{"formula": "monoclinic V₂MoC₃", "sg": "C2/m, #12", "xc": "r2SCAN", "unit cell volume [Å³]": 225.8, "number of atoms in the cell": 24}